First-principles data

At the PET-OMAD-S (machine-learned potential) level, HfPtPdCu (space group I-4m2) shows a softest optical mode frequency at q = 0 (negative if unstable) of 121.2 1/cm.